First-principles data

Sr2HfIrO6 (strontium hafnium iridium oxide) (Fm-3m, #225) | DFT (r2SCAN) | strontium 4d density of states at the Fermi energy per eV per strontium atom: 0.043 | hafnium 5d density of states at the Fermi energy per eV per hafnium atom: 0.030 | iridium 5d density of states at the Fermi energy per eV per iridium atom: 1.79 | oxygen 2p density of states at the Fermi energy per eV per oxygen atom: 0.18
Nb2RhTe4 (niobium rhodium telluride) (C2/m, #12) | DFT (r2SCAN) | rhodium 4d density of states at the Fermi energy per eV per rhodium atom: 0.74 | niobium 4d density of states at the Fermi energy per eV per niobium atom: 0.73 | tellurium 5s density of states at the Fermi energy per eV per tellurium atom: 0.030 | tellurium 5p density of states at the Fermi energy per eV per tellurium atom: 0.18
Sr2CoSnO6 (strontium cobalt tin oxide) (P4/mmm, #123) | r2SCAN+U | strontium 4d density of states at the Fermi energy per eV per strontium atom: 0.001 | cobalt 3d density of states at the Fermi energy per eV per cobalt atom: 0.11 | tin 5s density of states at the Fermi energy per eV per tin atom: 0.003 | tin 5p density of states at the Fermi energy per eV per tin atom: 0.008 | oxygen 2p density of states at the Fermi energy per eV per oxygen atom: 0.060
La3RuIn3Ge2 (lanthanum ruthenium indium germanide) (P-62m, #189) | DFT (r2SCAN) | lanthanum 5d density of states at the Fermi energy per eV per lanthanum atom: 0.64 | lanthanum 4f density of states at the Fermi energy per eV per lanthanum atom: 0.047 | ruthenium 4d density of states at the Fermi energy per eV per ruthenium atom: 0.61 | indium 5s density of states at the Fermi energy per eV per indium atom: 0.028 | indium 5p density of states at the Fermi energy per eV per indium atom: 0.26 | germanium 4s density of states at the Fermi energy per eV per germanium atom: 0.009
FeSnRuO6 (P42nm) | r2SCAN+U | iron 3d density of states at the Fermi energy per eV per iron atom: 0.003 | tin 5s density of states at the Fermi energy per eV per tin atom: 0.001 | tin 5p density of states at the Fermi energy per eV per tin atom: 0.00 | ruthenium 4d density of states at the Fermi energy per eV per ruthenium atom: 0.080 | oxygen 2p density of states at the Fermi energy per eV per oxygen atom: 0.025
Ti2AlN (R-3m) | DFT (r2SCAN) | titanium 3d density of states at the Fermi energy per eV per titanium atom: 0.75 | aluminum 3p density of states at the Fermi energy per eV per aluminum atom: 0.13 | nitrogen 2p density of states at the Fermi energy per eV per nitrogen atom: 0.042
intermetallic La6FeCu2 (P2_1/c, #14) | DFT (r2SCAN) | lanthanum 5d density of states at the Fermi energy per eV per lanthanum atom: 1.07 | lanthanum 4f density of states at the Fermi energy per eV per lanthanum atom: 0.11 | iron 3d density of states at the Fermi energy per eV per iron atom: 0.65 | copper 3d density of states at the Fermi energy per eV per copper atom: 0.063
intermetallic Ni2AuAl2 (P4/mbm, #127) | DFT (r2SCAN) | nickel 3d density of states at the Fermi energy per eV per nickel atom: 0.52 | gold 5d density of states at the Fermi energy per eV per gold atom: 0.12 | aluminum 3p density of states at the Fermi energy per eV per aluminum atom: 0.28
intermetallic RhCuAl2 (P4/mmm, #123) | DFT (r2SCAN) | rhodium 4d density of states at the Fermi energy per eV per rhodium atom: 0.52 | copper 3d density of states at the Fermi energy per eV per copper atom: 0.089 | aluminum 3p density of states at the Fermi energy per eV per aluminum atom: 0.25
Zr5Si2Sb2 (Cmce, #64) | DFT (r2SCAN) | zirconium 4d density of states at the Fermi energy per eV per zirconium atom: 0.71 | silicon 3p density of states at the Fermi energy per eV per silicon atom: 0.096 | antimony 5s density of states at the Fermi energy per eV per antimony atom: 0.009 | antimony 5p density of states at the Fermi energy per eV per antimony atom: 0.11
ScFe4Ge2 (scandium iron germanide) (P4_2/mnm, #136) | DFT (r2SCAN) | scandium 3d density of states at the Fermi energy per eV per scandium atom: 0.71 | iron 3d density of states at the Fermi energy per eV per iron atom: 0.74 | germanium 4s density of states at the Fermi energy per eV per germanium atom: 0.013 | germanium 4p density of states at the Fermi energy per eV per germanium atom: 0.17
intermetallic TiVAl2 (P4/mmm, #123) | DFT (r2SCAN) | titanium 3d density of states at the Fermi energy per eV per titanium atom: 0.58 | vanadium 3d density of states at the Fermi energy per eV per vanadium atom: 0.80 | aluminum 3p density of states at the Fermi energy per eV per aluminum atom: 0.16
intermetallic ZrTa2W (P4/mmm, #123) | DFT (r2SCAN) | zirconium 4d density of states at the Fermi energy per eV per zirconium atom: 1.12 | tantalum 5d density of states at the Fermi energy per eV per tantalum atom: 1.21 | tungsten 5d density of states at the Fermi energy per eV per tungsten atom: 0.98
Rh2ZnIn (P4/mmm) | DFT (r2SCAN) | rhodium 4d density of states at the Fermi energy per eV per rhodium atom: 0.49 | zinc 3d density of states at the Fermi energy per eV per zinc atom: 0.011 | indium 5s density of states at the Fermi energy per eV per indium atom: 0.024 | indium 5p density of states at the Fermi energy per eV per indium atom: 0.13
intermetallic Ta6W (R-3, #148) | DFT (r2SCAN) | tantalum 5d density of states at the Fermi energy per eV per tantalum atom: 0.92 | tungsten 5d density of states at the Fermi energy per eV per tungsten atom: 0.57
intermetallic CaRhIr (Imma, #74) | DFT (r2SCAN) | calcium 3d density of states at the Fermi energy per eV per calcium atom: 0.087 | rhodium 4d density of states at the Fermi energy per eV per rhodium atom: 1.13 | iridium 5d density of states at the Fermi energy per eV per iridium atom: 1.14